When Na4ZrTe4 (Pnma) is calculated with r2SCAN+rVV10, the calculated EP at the smallest direct gap is 0.00 eV.